Simulation summary

Task: estimate the DFT-PBEsol result for KTaO3 (Pm-3m).
Answer: conduction-band effective mass 0.38 m_0
Experiment gives it an electron mass of 0.8 m_e (perovskite, density-of-states, Seebeck coefficient).

Task: estimate the DFT-r2SCAN result for LiSrH₂I (P4/nmm, #129).
Answer: magnetic moment 0.0 μB/atom

Q: What does PET-MAD, anharmonic (SCPH), static frequency at 300 K, on a structure that the potential relaxed and DFT didn't give for Rb₂CaSnPo₄ (I4̄2m, #121) (temperature: 300)?
A: The static frequency of the lowest-lying zone-centre optic mode at 300 K by SCPH with a machine-learning interatomic potential is 31 cm⁻¹.

Task: estimate the DFT-r2SCAN result for Na₂Mn(SO₄)F₂ (P1̄, #2) (element: Na).
Answer: average sodium binding energy Eb 3.91 eV per atom, average potential vs. Na metal for complete Na removal 3.91 V, Na-induced volumetric strain with respect to the empty framework 29.4 %, E_hull of the fully Na-depleted phase (that phase excluded from the hull) 20 meV per atom and theoretical gravimetric energy density (Na-ion cathode) 893 Wh/kg

Task: estimate the r2SCAN+U+rVV10 result for K₃NiMn₂O₆ (C2/m, #12).
Answer: atomic volume 12 Å³/atom

Task: estimate the DFT-PBE result for BeCdZnTe₃ (P3m1, #156).
Answer: conduction-band effective mass 0.11 m_0

Task: estimate the r2SCAN+rVV10 result for CaY2Te2Br4 (C2/m).
Answer: crystallographic density Dx 4.26 g/cm³, energy above the convex hull of competing phases 26 meV per atom and cohesive energy of the solid 4.42 eV per atom

Q: What does DFT-HSE06 give for ordered Cs₀.₅Rb₀.₅S (Imm2, #44)?
A: The calculated energy band gap is 2.8 eV.

Task: estimate the r2SCAN+rVV10 result for AsOCl(001) surface (P4/nmm, #129).
Answer: surface semilocal ionization energy 7.87 eV and surface electron affinity Eea calculated with a semilocal XC functional 5.90 eV

Q: What does DFT-r2SCAN give for Fe₂Co₂Ga (R3̄m, #166)?
A: The formation energy is -0.2 eV per atom.

Task: estimate the DFT-r2SCAN result for CaCdSi₂P₄ (I4̄, #82).
Answer: atomic volume 22 Å³/atom

Task: estimate the DFT (LDA) result for GaBAsSb (R3m, #160) (remark: without LO-TO splitting).
Answer: highest phonon wavenumber at q = 0 (without LO–TO splitting) 619 cm⁻¹

Q: What does PBE+D3(BJ) give for a 2D form of α-TiBr₃ (2 layers)?
A: The cleavage energy Ecl is 0.3 J/m².

Task: estimate the DFT-HSE06 result for paraelectric SbSI.
Answer: calculated energy band gap 2.3 eV
In experiments on it, the optical gap is 1.95 eV (paraelectric, 300 K, optical absorption edge).

Task: estimate the VASP (PBEsol with hybrid band edges) result for gallium-doped 4H-SiC with a doping concentration of 10^18 cm⁻³, grown at 1400 °C and anion share 0.8.
Answer: log10 hole carrier concentration (cm-3) 15.03, log10 of the compensating charge density in cm⁻³ 14.04 and dopant supersaturation 0.227 eV

Q: What does SevenNet-0+D3(BJ) (machine-learned potential) give for a sheet of monoclinic InSe (C2/m) (2 layers)?
A: The cleavage energy Ecl is 0.5 J/m².